Simulation summary

Formula  Symmetry  Case  Functional  Remark  Result
Ba1 La2 Mg1 Ru1  P4/mmm, no. 123  99Ru Mössbauer spectrum  r2SCAN  -  chemical isomer shift of Ru relative to ruthenium metal -0.10 mm/s; eQV_zz(Ru) -1.29 mm/s; principal component of the electric field gradient at the ruthenium site -16.7 ×10²¹ V/m²; electric field gradient asymmetry η at the ruthenium nucleus 0.00
KInS2  Pna21  +1% biaxial strain in the (100) plane  HSE06  -  computed minimum direct band gap 3.079 eV
Eu1 Ni2 P4 (001)  Fddd, no. 70  top layer half a plane of Eu, then 2 P  r2SCAN  -  electron work function 3.34 eV
lutetium pyrogermanate  P1̄, no. 2  Lu vacancy, site 2i at 0.23 0.45 0.24  HSE06  further charges may be stable  trap level E_t − E_v (3+/2+) 0.34 eV; trap depth E_c − E_t (3+/2+) 4.96 eV; trap level E_t − E_v (2+/+) 0.84 eV; trap depth E_c − E_t (2+/+) 4.46 eV; trap level E_t − E_v (+/0) 1.25 eV; trap depth E_c − E_t (+/0) 4.06 eV
Au1 In1 S2  Ibam, no. 72  -  r²SCAN+rVV10 shifted to the HSE06 gap  -  refractive index in the long-wavelength limit 2.55; high-frequency dielectric constant ε_∞ 6.52; refractive index n (λ = 589 nm) 2.73; Δn(λ → ∞) 0.183; 589 nm birefringence 0.206; photon energy at which the direct absorption coefficient reaches 1 μm⁻¹ 2.88 eV
Al2GeTe  I-42d  at 300 K  r²SCAN+rVV10  -  median phonon mean free path for heat conduction 380 nm; median group velocity of heat-carrying phonons 2.5 km/s; median phonon lifetime (heat-carrying modes) 140 ps
CeₓLa₁₋ₓFe₂P₂ (x = 0.5)  I4/mmm, no. 139  statistically disordered mixed crystal  r2SCAN  -  mass density 6.24 g/cc
Au14 Sn1 Zn1  P4/mmm, no. 123  -  r2SCAN  -  electron occupation of the 5p subshell per tin atom 3.0; mean energy of the filled tin 5p states measured from the Fermi level -4.51 eV